Simulation summary

Crystal	Symmetry	Theory	Result
ordered In0.4Ga0.4Al0.2N	#44	PET-OMAD-S+D3(BJ) (machine-learned potential)	conventional cell volume 249.3 Å³; number of atoms in the cell 20
ScGaAl2N4	#111	PET-OMat-S (machine-learned potential)	conventional cell volume 95.26 Å³; number of formula units Z 1
Ge5Se6	#12	PET-OMat-S (machine-learned potential)	conventional cell volume (Z = 2) 516.0 Å³; volume per atom 23.46 Å³
Sr19In2Sn19O40	#5	HSE06+D3	conventional cell volume 3147 Å³; number of atoms in the cell 160